Calculated properties

At the r²SCAN with independent particles and HSE06's gap level, pyrochlore Ti2Y2O7 in Fd-3m shows an electronic permittivity by independent particles of 4.75, a Abbe number of 24.4, a spread of the onset of absorption between polarisations of 0.00 eV and an absorption coefficient at 589 nm of 0.00 per μm. According to r²SCAN+rVV10 with independent particles and HSE06's gap, Cs2BeGeSe4 in Fddd has an electronic permittivity by independent particles of 4.39, a Abbe number of 16.2, a spread of the onset of absorption between polarisations of 0.08 eV, a limiting solar efficiency of a film 500 nm thick of 2.6 % and an absorption coefficient at 589 nm of 0.00 per μm. At the an independent-particle absorption spectrum (r²SCAN, shifted to HSE06's gap) level, ZnCa2N2 in I4/mmm shows an electronic permittivity by independent particles of 5.63, a long-wave birefringence by independent particles of 0.486, a long-wave refractive index by independent particles of 2.37, a spread of the onset of absorption between polarisations of 0.04 eV and a calculated height of the onset of absorption above the band gap of 0.96 eV. At the r²SCAN+rVV10 with independent particles and r²SCAN+rVV10's gap level, AlSi3As in Cc shows an electronic permittivity by independent particles of 12.72 and a spread of the onset of absorption between polarisations of 0.27 eV.